Computed values

Task: estimate the r2SCAN result for Al₃Ca₂Zn (space group P6₃/mmc, #194).
Answer: net moment 0.00 μB/formula unit